compound & space group & theory & result \\
\hline
SrPd2Ga & R-3m & r²SCAN+SOC & cell volume (hexagonal axes, 12 atoms) 263.9 Å³ \\
YAg8 & I4/mmm & PET-MAD-S 1.6 (machine-learned potential) & cell volume 334.9 Å³; number of formula units Z 2 \\
AuGe2SbTe5 & P3m1, No. 156 & PET-OMat-S (machine-learned potential) & unit cell volume (Z = 1) 253.2 Å³ \\
Zn2SeTe & R3m & r²SCAN & unit cell volume (hexagonal axes) 307.4 Å³; number of formula units Z 3 \\
Hg3MgS6Zn2 & P3m1, No. 156 & GGA-PBEsol & volume of the unit cell (12 atoms) 273.8 Å³; volume per atom 22.82 Å³ \\
Sr2ScNbO6 & P21/c & r²SCAN & cell volume (Z = 2) 261.8 Å³ \\
MnZrO3 & R-3 & GGA-PBEsol & conventional cell volume (hexagonal axes) 359.2 Å³; number of formula units Z 6 \\
CdCu2Sn & P-6m2, No. 187 & GGA-PBE & unit-cell volume 76.51 Å³; number of atoms in the cell 4 \\
MoO2Sc & P-1, No. 2 & r²SCAN & unit cell volume 890.6 Å³; number of atoms in the cell 72 \\
BeFeN2 & Pna21 & r²SCAN & cell volume (16 atoms) 141.0 Å³ \\
GaTe2Tl & I4/mcm, No. 140 & r²SCAN+D3 & unit cell volume (Z = 4) 492.0 Å³ \\
Co2Fe5Ni3 & P2/m, No. 10 & LDA & unit cell volume (10 atoms) 105.2 Å³ \\